{"formula": "Ta5Nb", "sg": "Cmmm", "xc": "DFT-r2SCAN", "unit cell volume [Å³]": 216.4, "number of atoms in the cell": 12}
{"formula": "Cs2RbMg12As9", "sg": "Cmmm, #65", "xc": "DFT-PBEsol", "unit cell volume [Å³]": 1258, "number of formula units Z": 2}
{"formula": "Cd5S3Se2", "sg": "Cm", "xc": "Stillinger-Weber (force field)", "unit cell volume [Å³]": 518.8, "number of formula units Z": 2}
{"formula": "Sr3Mg2Cu2As4", "sg": "P-3m1, #164", "xc": "BEEF-vdW", "unit cell volume (11 atoms) [Å³]": 267.5, "volume per atom [Å³]": 24.32}